{"compound": "Cd3MgS2Se2", "space_group": "R3m, No. 160", "system": "+2% (0001) biaxial strain, out-of-plane dimension fixed", "method": "LDA", "elastic strain energy [meV/atom]": 8.688, "average in-plane normal stress (+ tensile, − compressive) [GPa]": 3.303}
{"compound": "Ta2V3W", "space_group": "R-3m", "system": "-1% biaxial strain in the (11-20) plane", "method": "r2SCAN", "elastic strain energy [meV/atom]": 3.579, "average in-plane normal stress (+ tensile, − compressive) [GPa]": -3.770}
{"compound": "SrAg6F8 (strontium silver fluoride)", "space_group": "R-3, No. 148", "system": "+3% strain along the [1-100] axis, no transverse cell relaxation", "method": "PBEsol", "elastic strain energy [meV/atom]": 2.911, "axial stress under uniaxial loading (tensile positive) [GPa]": 2.001}
{"compound": "Ba2Si3O8 (dibarium trisilicate)", "space_group": "P2_1, No. 4", "system": "+1.5% (001) biaxial strain, out-of-plane dimension fixed", "method": "PBEsol+D3(BJ)", "elastic strain energy [meV/atom]": 3.196, "average in-plane normal stress (+ tensile, − compressive) [GPa]": 2.217}